{"formula": "Rb3NaCuI5", "sg": "Imm2", "xc": "HSE06 hybrid DFT", "remark": "doubtful: the cell and its end members may not have kept one structure", "ΔE_mix vs. Immm Rb3Na2I5 and Immm Rb3Cu2I5 [meV atom⁻¹]": 19.51}